DFT results

orthorhombic AgAl11O17 (space group Ama2, no. 40)
functional: r2SCAN
electrons per atom (filled shells, Ag 4d): 10
band centre from the valence band top (filled shells, Ag 4d): -1.05 eV
electrons per atom (filled shells, Al 3p): 0.7
band centre from the valence band top (filled shells, Al 3p): -4.33 eV
electrons per atom (filled shells, O 2p): 5.2
band centre from the valence band top (filled shells, O 2p): -3.23 eV

orthorhombic RbHgPuSe3 (space group Cmcm, no. 63)
functional: r²SCAN+rVV10
electrons per atom (filled shells, Rb 4p): 6.0
band centre from the valence band top (filled shells, Rb 4p): -11.52 eV
electrons per atom (filled shells, Hg 5d): 9.9
band centre from the valence band top (filled shells, Hg 5d): -7.66 eV
electrons per atom (filled shells, Pu 6d): 2.1
electrons per atom (filled shells, Pu 5f): 5.4

orthorhombic Tm2YbS4 (space group Pnma, no. 62)
functional: r2SCAN
electrons per atom (filled shells, Tm 5d): 1.8
electrons per atom (filled shells, Yb 5d): 1.6
electrons per atom (filled shells, Yb 4f): 13.7
band centre from the Fermi level (filled shells, Yb 4f): -0.18 eV
electrons per atom (filled shells, S 3p): 4.7
band centre from the Fermi level (filled shells, S 3p): -4.19 eV

BaPdIn6 (space group P4/mmm)
functional: r2SCAN
electrons per atom (filled shells, Ba 5p): 5.9
band centre from the Fermi level (filled shells, Ba 5p): -14.12 eV
electrons per atom (filled shells, Pd 4d): 9.3
band centre from the Fermi level (filled shells, Pd 4d): -3.23 eV
electrons per atom (filled shells, In 5s): 1.1
band centre from the Fermi level (filled shells, In 5s): -5.83 eV

monoclinic Ti2Si2O7 (space group C2/m, no. 12)
functional: r²SCAN+U
electrons per atom (filled shells, Ti 3d): 2.1
band centre from the valence band top (filled shells, Ti 3d): -3.05 eV
electrons per atom (filled shells, Si 3p): 0.9
band centre from the valence band top (filled shells, Si 3p): -6.80 eV
electrons per atom (filled shells, O 2p): 5.1
band centre from the valence band top (filled shells, O 2p): -5.08 eV

monoclinic V6MoRh5 (space group P2/m, no. 10)
functional: r2SCAN
electrons per atom (filled shells, V 3d): 3.8
band centre from the Fermi level (filled shells, V 3d): -2.22 eV
electrons per atom (filled shells, Mo 4d): 5.4
band centre from the Fermi level (filled shells, Mo 4d): -2.37 eV
electrons per atom (filled shells, Rh 4d): 8.2
band centre from the Fermi level (filled shells, Rh 4d): -3.63 eV

cubic LiNi2Si (space group Fm-3m, no. 225)
functional: r2SCAN
electrons per atom (filled shells, Ni 3d): 9.0
band centre from the Fermi level (filled shells, Ni 3d): -2.33 eV
electrons per atom (filled shells, Si 3p): 3.4
band centre from the Fermi level (filled shells, Si 3p): -4.42 eV

orthorhombic Sr2Ag5Zn4 (space group Fmmm, no. 69)
functional: r2SCAN
electrons per atom (filled shells, Ag 4d): 9.9
band centre from the Fermi level (filled shells, Ag 4d): -5.12 eV
electrons per atom (filled shells, Zn 3d): 10
band centre from the Fermi level (filled shells, Zn 3d): -7.52 eV

monoclinic C4H8N12O6 (space group P2_1/c, no. 14)
functional: r²SCAN+rVV10
electrons per atom (filled shells, C 2p): 2.1
band centre from the valence band top (filled shells, C 2p): -6.09 eV
electrons per atom (filled shells, H 1s): 0.5
band centre from the valence band top (filled shells, H 1s): -7.84 eV
electrons per atom (filled shells, O 2p): 4.5
band centre from the valence band top (filled shells, O 2p): -3.17 eV

LiLaTiO4 (space group P4/nmm)
functional: r2SCAN
electrons per atom (filled shells, La 5d): 1.1
band centre from the valence band top (filled shells, La 5d): -2.04 eV
electrons per atom (filled shells, La 4f): 0.2
band centre from the valence band top (filled shells, La 4f): -1.17 eV
electrons per atom (filled shells, Ti 3d): 2.0
band centre from the valence band top (filled shells, Ti 3d): -3.24 eV

tetragonal LaCrGa5 (space group P4/mmm, no. 123)
functional: r2SCAN
electrons per atom (filled shells, La 5d): 2.6
band centre from the Fermi level (filled shells, La 5d): -2.63 eV
electrons per atom (filled shells, La 4f): 0.2
band centre from the Fermi level (filled shells, La 4f): -1.45 eV
electrons per atom (filled shells, Cr 3d): 5.1
band centre from the Fermi level (filled shells, Cr 3d): -2.00 eV

Gd2GeO5 (space group P21/c)
functional: r2SCAN
electrons per atom (filled shells, Ge 4p): 1.0
band centre from the valence band top (filled shells, Ge 4p): -3.74 eV
electrons per atom (filled shells, O 2p): 4.9
band centre from the valence band top (filled shells, O 2p): -1.94 eV

monoclinic Ba2Au3In2 (space group C2/m, no. 12)
functional: r2SCAN
electrons per atom (filled shells, Ba 5p): 6.0
band centre from the Fermi level (filled shells, Ba 5p): -14.13 eV
electrons per atom (filled shells, Au 5d): 9.7
band centre from the Fermi level (filled shells, Au 5d): -4.68 eV
electrons per atom (filled shells, In 5s): 1.6
band centre from the Fermi level (filled shells, In 5s): -5.20 eV

tetragonal BaSr2Au4 (space group I-42d, no. 122)
functional: r2SCAN
electrons per atom (filled shells, Ba 5p): 6.0
band centre from the Fermi level (filled shells, Ba 5p): -14.12 eV
electrons per atom (filled shells, Au 5d): 9.9
band centre from the Fermi level (filled shells, Au 5d): -4.52 eV

tetragonal Y2AgGa9 (space group P4/mmm, no. 123)
functional: r2SCAN
electrons per atom (filled shells, Ga 4p): 2.0
band centre from the Fermi level (filled shells, Ga 4p): -3.70 eV

monoclinic C8H8O3S (space group P2_1/c, no. 14)
functional: r²SCAN+rVV10
electrons per atom (filled shells, S 3p): 1.7
band centre from the valence band top (filled shells, S 3p): -6.54 eV